{"compound": "Na3ThPu2Se6", "space_group": "#12", "method": "r2SCAN+rVV10", "cell volume (Z = 2) [Å³]": 643.2}
{"compound": "NaSiB3", "space_group": "#166", "method": "DFT (r2SCAN)", "cell volume (hexagonal axes) [Å³]": 353.7, "number of atoms in the cell": 30}
{"compound": "Ru7RhNi2", "space_group": "#156", "method": "PET-OMat-S (machine-learned potential)", "cell volume (Z = 1) [Å³]": 133.1}
{"compound": "Ga5PN3Sb", "space_group": "#44", "method": "PET-OMat-S (machine-learned potential)", "remark": "doubtful: it relaxed to a cell whose proportions differ from the given one's by over 8%", "cell volume (20 atoms) [Å³]": 326.7, "volume per atom [Å³]": 16.34}
{"compound": "Gd2FeOs3", "space_group": "R-3m", "method": "DFT (r2SCAN)", "cell volume (hexagonal axes, 18 atoms) [Å³]": 319.7}
{"compound": "ScIn3N4", "space_group": "Pm-3m", "method": "PET-OMat-S (machine-learned potential)", "cell volume [Å³]": 101.6, "number of formula units Z": 1, "volume per atom [Å³]": 12.71}
{"compound": "VO2", "space_group": "#102", "method": "DFT (r2SCAN)", "cell volume [Å³]": 58.50, "number of atoms in the cell": 6, "volume per atom [Å³]": 9.750}
{"compound": "Lu3Pd6Ag2Au", "space_group": "#12", "method": "DFT (r2SCAN)", "cell volume (Z = 2) [Å³]": 412.8}
{"compound": "K2P2O5F2", "space_group": "C2/c", "method": "r2SCAN+rVV10", "cell volume [Å³]": 656.9, "number of formula units Z": 4}
{"compound": "EuMn2C2", "space_group": "#70", "method": "PBE+U", "cell volume (40 atoms) [Å³]": 487.2}
{"compound": "TiNbAlC", "space_group": "#164", "method": "DFT (LDA)", "cell volume (Z = 2) [Å³]": 110.2}
{"compound": "KAg2", "space_group": "#74", "method": "hybrid DFT (HSE06)", "cell volume [Å³]": 337.9, "number of atoms in the cell": 12}